Q: What does r2SCAN give for KSrOsO4 [No. 107]?
A: The net spin moment is 0.0 μ_B/atom.

Task: estimate the rev-vdW-DF2 result for Ti2VSSe5 [No. 156].
Answer: net spin moment 0.1 μ_B/atom

Task: estimate the r2SCAN result for Chevrel phase InMo6Se8 [R-3].
Answer: net spin moment 0.0 μ_B/atom

Task: estimate the r2SCAN+U result for CeVO3 [No. 14].
Answer: net spin moment 0.2 μ_B/atom

Q: What does r2SCAN+U give for Mo13O33 [P1] (remark: the magnetic order is undecided)?
A: The net spin moment is 0.0 μ_B/atom.

Task: estimate the r2SCAN result for GdCu3O3 [P2221].
Answer: net spin moment 0.0 μ_B/atom

Q: What does TM give for Lu3TiO [No. 221]?
A: The net spin moment is 0.4 μ_B/atom.

Q: What does r2SCAN give for CaCr2In4 [I4/mmm] (remark: not the ground state)?
A: The net spin moment is 1.1 μ_B/atom.